{"compound": "V₂NbSi₂", "space_group": "No. 127", "method": "LDA", "cell volume [Å³]": 135.1, "number of atoms in the cell": 10, "volume per atom [Å³]": 13.51}
{"compound": "Zr₃Pd₄Bi₂As₂", "space_group": "No. 121", "method": "LDA", "volume of the conventional unit cell (22 atoms) [Å³]": 472.7, "volume per atom [Å³]": 21.49}
{"compound": "YBiO₄", "space_group": "No. 13", "method": "r²SCAN", "cell volume [Å³]": 157.8, "number of formula units Z": 2}
{"compound": "Zr₄BN", "space_group": "No. 74", "method": "GGA-PBEsol", "volume of the unit cell (24 atoms) [Å³]": 410.2}
{"compound": "ZrNbN₂", "space_group": "No. 187", "method": "GGA-PBE", "conventional cell volume (Z = 1) [Å³]": 45.48}
{"compound": "Mg₃ZnO₄", "space_group": "No. 221", "method": "r²SCAN", "unit cell volume [Å³]": 75.10, "number of formula units Z": 1}
{"compound": "MgCrN₂", "space_group": "No. 33", "method": "r²SCAN+rVV10", "unit cell volume (16 atoms) [Å³]": 185.3}
{"compound": "SnSi₄", "space_group": "No. 12", "method": "MACE-MPA-0 (machine-learned potential)", "conventional cell volume [Å³]": 461.3, "number of atoms in the cell": 20, "volume per atom [Å³]": 23.07}
{"compound": "SrLaGa₄", "space_group": "No. 191", "method": "revTPSS", "volume of the conventional unit cell [Å³]": 145.5, "number of formula units Z": 1}
{"compound": "AgBiMnTeO6", "space_group": "P21", "method": "HSE", "cell volume V (Z = 2) [Å³]": 256.0}
{"compound": "PtNi3Al4", "space_group": "P4/mmm", "method": "PET-OMat-S (machine-learned potential)", "cell volume (8 atoms) [Å³]": 101.5, "volume per atom [Å³]": 12.69}
{"compound": "CaLaAgHgO₄", "space_group": "No. 10", "method": "r²SCAN", "unit cell volume [Å³]": 146.6, "number of atoms in the cell": 8}
{"compound": "InGaAsSb", "space_group": "No. 160", "method": "PET-OMAD-S (machine-learned potential)", "unit cell volume (hexagonal axes) [Å³]": 342.8, "number of formula units Z": 3, "volume per atom [Å³]": 28.57}
{"compound": "TaRh₂Al₅", "space_group": "No. 8", "method": "r²SCAN", "unit cell volume [Å³]": 238.9, "number of formula units Z": 2}
{"compound": "BaMgGa₃", "space_group": "No. 22", "method": "HSE", "volume of the conventional unit cell [Å³]": 478.1, "number of atoms in the cell": 20, "volume per atom [Å³]": 23.90}
{"compound": "Pr₄TmPb₃Ge", "space_group": "No. 36", "method": "r²SCAN", "volume of the conventional unit cell [Å³]": 1113, "number of formula units Z": 4}
{"compound": "Y4Bi3As", "space_group": "Pm-3m", "method": "GGA-PBEsol", "unit cell volume [Å³]": 230.0, "number of atoms in the cell": 8}
{"compound": "WRuO4", "space_group": "P-421m", "method": "GGA-PBEsol", "unit cell volume [Å³]": 128.4, "number of atoms in the cell": 12}
{"compound": "TaTiWMo₅", "space_group": "No. 131", "method": "MACE-MPA-0 (machine-learned potential)", "volume of the unit cell (16 atoms) [Å³]": 257.9}
{"compound": "Sc₂N", "space_group": "No. 166", "method": "r²SCAN", "cell volume V (hexagonal axes, Z = 3) [Å³]": 143.6, "volume per atom [Å³]": 15.96}
{"compound": "Ca₃Ni₄Ge₄", "space_group": "No. 71", "method": "r²SCAN", "unit cell volume [Å³]": 372.0, "number of atoms in the cell": 22}
{"compound": "SrNi₃Cd₅", "space_group": "No. 107", "method": "r²SCAN", "volume of the conventional unit cell [Å³]": 349.0, "number of formula units Z": 2}
{"compound": "Pt₂NiAg", "space_group": "No. 166", "method": "GGA-PBEsol", "conventional cell volume (hexagonal axes, Z = 3) [Å³]": 172.1}
{"compound": "Al₂Ga₃P₄As", "space_group": "No. 160", "method": "PET-OMAD-S (machine-learned potential)", "unit-cell volume (hexagonal axes) [Å³]": 622.1, "number of formula units Z": 3}
{"compound": "AgCuIn₄", "space_group": "No. 123", "method": "vdW-DF2", "volume of the unit cell (6 atoms) [Å³]": 165.5}
{"compound": "eulytine (bismuth orthosilicate)", "method": "PBE+D3", "unit cell volume (76 atoms) [Å³]": 1099, "volume per atom [Å³]": 14.46}
{"compound": "Ag2BeGeTe4", "space_group": "I-42m", "method": "HSE", "unit cell volume [Å³]": 461.3, "number of formula units Z": 2}
{"compound": "Ti₂HgN₂", "space_group": "No. 99", "method": "GGA-PBEsol", "unit cell volume [Å³]": 79.85, "number of formula units Z": 1}
{"compound": "Ir7In", "space_group": "Fm-3m", "method": "MACE-MPA-0 (machine-learned potential)", "unit cell volume [Å³]": 478.2, "number of formula units Z": 4}
{"compound": "FeZr₂F₁₁", "space_group": "No. 72", "method": "r²SCAN+U", "unit cell volume (56 atoms) [Å³]": 762.2, "volume per atom [Å³]": 13.61}
{"compound": "Ta₂W₃Mo₂", "space_group": "No. 166", "method": "HISS", "cell volume V (hexagonal axes, Z = 3) [Å³]": 338.4}
{"compound": "potassium tantalum oxide", "space_group": "No. 148", "method": "PW91", "unit-cell volume (hexagonal axes, Z = 6) [Å³]": 469.9}